Simulation summary

We ran LDA on cubic Se3W (Pm-3m, no. 221) and found that its cell volume V is 114.2 Å³, its number of formula units Z is 1 and its volume per atom is 28.55 Å³.
When orthorhombic CSi3 (Cmcm, no. 63) is calculated with r²SCAN, the volume of the conventional unit cell (Z = 4) is 237.8 Å³.
When LiNbSe3 (P4mm) is calculated with PBE (remark: doubtful: it relaxed to a cell whose proportions differ from the given one's by over 8%), the cell volume V (5 atoms) is 163.1 Å³ and the volume per atom is 32.61 Å³.
We ran PBEsol on Hf6RhSn2 (P-62m) and found that its unit cell volume (9 atoms) is 184.6 Å³.